DFT results

Q: What does PET-OMat-S (machine-learned potential) give for NbPt4 [I4/m]?
A: The unit-cell volume (Z = 2) is 159.2 Å³.

Task: estimate the PBE result for L10 PdPt.
Answer: volume of the conventional unit cell 30.82 Å³ and number of formula units Z 1

Task: estimate the r2SCAN result for Hf2TiN2 [C2/m].
Answer: cell volume V (20 atoms) 259.2 Å³ and volume per atom 12.96 Å³

Task: estimate the r2SCAN+U result for Mn3O2F4 [P-1].
Answer: unit-cell volume 209.7 Å³ and number of atoms in the cell 18

Task: estimate the r2SCAN+rVV10 result for InSbS3 [R3m].
Answer: unit cell volume (hexagonal axes, Z = 3) 349.9 Å³ and volume per atom 23.33 Å³

Task: estimate the r2SCAN result for La2CdSi2 [Immm].
Answer: unit-cell volume (Z = 2) 250.7 Å³ and volume per atom 25.07 Å³

Task: estimate the PBEsol result for Cu2SnSiP4 [I-4].
Answer: volume of the unit cell 304.5 Å³ and number of formula units Z 2

Q: What does r2SCAN give for Ge3N4 [C2/m]?
A: The cell volume is 296.0 Å³ and the number of formula units Z is 4.